First-principles data

crystal  symmetry  method  result
C40H28N2NiO6  P-1, triclinic  r2SCAN+rVV10  DOS effective mass md* of the conduction band 2.6 mₑ; 300 K effective density of conduction-band states NC 1.1e+20 cm^-3; E(next same-spin CB) − E(lowest CB) 0.26 eV; exchange splitting between the conduction band minima of the two spin channels 0.00 eV; hole effective mass mp* 3.2 mₑ; effective hole mass for density of states calculations 2.8 mₑ
ZnSrOSe  P212121, orthorhombic  r2SCAN  DOS effective mass md* of the conduction band 0.25 mₑ; 300 K effective density of conduction-band states NC 3.2e+18 cm^-3; energy separation to the next conduction band 1.55 eV; hole effective mass mp* 1.6 mₑ; effective hole mass for density of states calculations 2.1 mₑ; effective density of states at the valence band edge at 300 K 7.6e+19 cm^-3
NiSnP2O8  P21/m, monoclinic  r2SCAN+U  DOS effective mass md* of the conduction band 0.61 mₑ; 300 K effective density of conduction-band states NC 1.2e+19 cm^-3; E(next same-spin CB) − E(lowest CB) 0.67 eV; hole effective mass mp* 26 mₑ; effective hole mass for density of states calculations 15 mₑ; effective density of states at the valence band edge at 300 K 1.4e+21 cm^-3
K2GeSe2S  P-1, triclinic  r2SCAN+rVV10  DOS effective mass md* of the conduction band 1.7 mₑ; 300 K effective density of conduction-band states NC 5.7e+19 cm^-3; energy separation to the next conduction band 0.52 eV; hole effective mass mp* 4.2 mₑ; effective hole mass for density of states calculations 5.6 mₑ; effective density of states at the valence band edge at 300 K 3.3e+20 cm^-3